B3N2Sb in I-4m2 by PET-OMAD-S (machine-learned potential) => unit cell volume 115.0 Å³, number of atoms in the cell 12
RuPtNiAl₃ in P4mm by LDA => cell volume V (Z = 1) 77.01 Å³
NaAgAl₂S₂Te₂ in C2 by LDA => unit cell volume (Z = 2) 395.6 Å³, volume per atom 24.72 Å³
ZrSiN₂O in P2₁ by PBE => unit-cell volume 160.8 Å³, number of atoms in the cell 10
MoSeTe in R3m by LDA => unit cell volume (hexagonal axes, 9 atoms) 195.0 Å³, volume per atom 21.66 Å³
Sn₂HfPbO₆ in R3 by rev-vdW-DF2 => cell volume V (hexagonal axes) 535.0 Å³, number of formula units Z 3, volume per atom 17.83 Å³
Zr₂SiP₃ in P-4m2 by PBEsol => unit cell volume (6 atoms) 98.03 Å³
LaB₆ in Pm-3m by r²SCAN => unit-cell volume 71.61 Å³, number of formula units Z 1
Y₆ScMg₅ in Immm by r²SCAN => conventional cell volume 673.0 Å³, number of formula units Z 2
GeBiSbTe₄ in I-4m2 by LDA => unit cell volume (Z = 2) 437.1 Å³, volume per atom 31.22 Å³
Fe₃Al₄ in C2/m by PBEsol => conventional cell volume 183.9 Å³, number of formula units Z 2
Co₂PdSi₂ in P4/mbm by PBEsol => unit cell volume 114.6 Å³, number of atoms in the cell 10